Simulation summary

r²SCAN+rVV10 with HSE06 band edges predicts that LuTaO4 (010) [P2/c] with a MoC (10-11) [P-6m2] overlayer (remark: this method failed a lab check: a barrier's change between two metals on one substrate) has an electron barrier of 0.480 eV and a hole barrier of 5.23 eV.
TM gives chalcopyrite LiInS2 a mean electron effective mass of 0.31 electron masses.
r²SCAN with HSE06 band edges predicts that a S antisite on the Ga site (S_Ga) in GaPSeS3 (P1) (in the growth regime where the defect forms most readily) has a formation energy with Fermi level at valence band top (charge +3) of 1.54 eV, a formation energy with Fermi level at valence band top (charge +2) of 1.30 eV, a formation energy with Fermi level at valence band top (charge +1) of 1.51 eV, a formation energy with Fermi level at valence band top (charge 0) of 2.23 eV and a formation energy with Fermi level at valence band top (charge -1) of 3.47 eV.
r²SCAN+rVV10 gives RuCoGa2 (Fm-3m) a density of states within about 0.2 eV of the Fermi level of 0.318 states/eV per atom and a mean Fermi velocity of 6.854 10⁵ m/s.